Simulation summary

When Sn-119 Mossbauer data on Sr2PtZn3Sn4 (P-4m2) is calculated with r2SCAN, the average Mössbauer isomer shift (IS) referenced to CaSnO3 or SnO2 is 2.02 mm/s. When Sn-119 Mossbauer data on Ca3Ag4Sn4 (Immm) is calculated with r2SCAN, the average Mössbauer isomer shift (IS) referenced to CaSnO3 or SnO2 is 1.94 mm/s. We ran r2SCAN on Sn-119 Mossbauer data on Ba3Zn2Sn3 (Cmcm) and found that its average Mössbauer isomer shift (IS) referenced to CaSnO3 or SnO2 is 1.94 mm/s. When Sn-119 Mossbauer data on Sr2Ag4GaSn3 (P-4m2) is calculated with r2SCAN, the average Mössbauer isomer shift (IS) referenced to CaSnO3 or SnO2 is 1.98 mm/s. When Sn-119 Mossbauer data on La2Rh4AgSn3 (P-4m2) is calculated with r2SCAN, the average Mössbauer isomer shift (IS) referenced to CaSnO3 or SnO2 is 1.71 mm/s. When Sn-119 Mossbauer data on Ca3Ga2Sn4 (C2/m) is calculated with r2SCAN, the average Mössbauer isomer shift (IS) referenced to CaSnO3 or SnO2 is 2.05 mm/s. When Sn-119 Mossbauer data on La2Cu4AlSn3 (P-4m2) is calculated with r2SCAN, the average Mössbauer isomer shift (IS) referenced to CaSnO3 or SnO2 is 1.70 mm/s. When Sn-119 Mossbauer data on LaAu4Sn6 (I-42m) is calculated with r2SCAN, the average Mössbauer isomer shift (IS) referenced to CaSnO3 or SnO2 is 2.33 mm/s. We ran r2SCAN on Sn-119 Mossbauer data on Sn3O(PO4)3 (P21/m) and found that its average Mössbauer isomer shift (IS) referenced to CaSnO3 or SnO2 is 0.62 mm/s. When the 119Sn Mössbauer spectrum of Ba2Pt4Sn3Bi (P-4m2) is calculated with r2SCAN, the average Mössbauer isomer shift (IS) referenced to CaSnO3 or SnO2 is 1.86 mm/s. When Sn-119 Mossbauer data on Hf4Fe2Sn5 (P2/m) is calculated with r2SCAN, the average Mössbauer isomer shift (IS) referenced to CaSnO3 or SnO2 is 1.95 mm/s. When Sn-119 Mossbauer data on Sn4As3Se (Cmmm) is calculated with r2SCAN+rVV10, the average Mössbauer isomer shift (IS) referenced to CaSnO3 or SnO2 is 2.76 mm/s. We ran r2SCAN on Sn-119 Mossbauer data on Ba2Mg4Sn3Ge (P-4m2) and found that its average Mössbauer isomer shift (IS) referenced to CaSnO3 or SnO2 is 1.94 mm/s.